Gd3Si2S8At in #15
functional: r2SCAN meta-GGA
convex hull distance ΔE_hull: 7 meV atom⁻¹
crystallographic density D_x: 5.08 g/cm3
formation energy with SOC: -1.576 eV atom⁻¹

Ce5C2Cl9 in #2
functional: r2SCAN+U
convex hull distance ΔE_hull: 0.0 meV atom⁻¹
crystallographic density D_x: 4.45 g/cm3